Crystal; Space group; Case; Method; Remark; Result
CuMg3Pd2; #65; -; r²SCAN; -; "elastic constant C11 164 GPa; elastic constant C12 32.2 GPa; elastic constant C13 83.7 GPa; elastic constant C22 162 GPa; elastic constant C23 83.7 GPa; elastic constant C33 114 GPa"
BiGaPd2; #59; -; r²SCAN; -; maximum ρλ over the transport axes 16.2 ×10⁻¹⁶ Ω m²
CaO4Sn2; #74; -; r²SCAN; -; "elastic constant C11 206 GPa; elastic constant C12 50.0 GPa; elastic constant C13 38.0 GPa; elastic constant C22 122 GPa; elastic constant C23 49.7 GPa; elastic constant C33 109 GPa"
As2BaMg2O8; #148; electrons as charge carriers; HSE06 with spin–orbit coupling; -; "Seebeck coefficient at 900 K and a carrier concentration of 1e+18 cm⁻³ -530 μV/K; Seebeck coefficient at 900 K and a carrier concentration of 1e+19 cm⁻³ -334 μV/K; Seebeck coefficient at 900 K and a carrier concentration of 1e+20 cm⁻³ -153 μV/K"
AlAu6Zn; #187; -; r²SCAN; -; "optical absorption per unit volume of a small spherical particle in water between 400 and 700 nm 27 μm²/μm³; optical absorption per unit volume of a small spherical particle in water between 700 and 1350 nm 1.6 μm²/μm³"
Mo2PtSe8Ti; #10; at 2 GPa; rev-vdW-DF2; -; atomic volume 20.2 Å3/atom
FePd6Sb; #123; -; PET-OMat-S (machine-learned potential); -; lowest zone-center optical phonon frequency (negative if imaginary) 78.37 cm-1
LaGa2(10-12) (P6/mmm) on silver aluminum selenide (101) (I-42d); -; -; r²SCAN+rVV10; this method failed a lab check: work of separation; W_sep 1.75 J/m2
R-3c CaCO3(10-11) on P63mc ZnO(11-20); -; -; r²SCAN+rVV10; -; "W_sep 0.797 J/m2; shortest interfacial contact distance 1.99 angstrom; interfacial dipole -0.882 eV"
Bi2SeS2; Pnma; -; r²SCAN+D4; -; B_0 28 GPa
AlNi6Zn; #123; -; r²SCAN; -; "imaginary part of the interband dielectric function at 3 eV 9.3; imaginary part of the interband dielectric function at 5 eV 7.4"
MgScTi; #156; -; PET-MAD-S 1.6 (machine-learned potential); -; "G_VRH 20.07 GPa; Young's modulus (Voigt–Reuss–Hill average) 53.57 GPa; elastic stiffness coefficient c11 99.68 GPa; elastic stiffness coefficient c12 39.20 GPa; elastic stiffness coefficient c13 22.52 GPa; elastic stiffness coefficient c33 117.8 GPa"
Ba2HfO12Pb2Zr3; #115; -; GGA-PBEsol; doubtful; directionally averaged hole effective mass (harmonic mean) 1.560 m_0
AgCr2FeO8; #164; -; r²SCAN+U; -; "density-of-states mass of conduction electrons 2.4 m_0; conduction band effective density of states N_c at 300 K 9.3e+19 cm^-3; energy of the next same-spin conduction band above the lowest conduction band 0.00 eV; energy separation to the opposite-spin conduction band minimum 0.73 eV; m_h* 13 m_0; hole DOS effective mass 24 m_0"
Li4Ta3NbO12; R3; -; r²SCAN; -; "coefficient of thermal expansion (CTE) in the a direction at 300 K 15.8 ppm/°C; linear thermal expansion coefficient α_b at 300 K 15.8 ppm/°C; axial thermal expansivity α_c at 300 K 3.2 ppm/°C"
O5PbTi2; #59; -; r²SCAN; -; "lowest zone-center optical phonon frequency (negative if imaginary) 33.25 cm-1; average high-frequency dielectric constant 4.836; n_avg (long-wavelength limit, mean over directions) 2.199"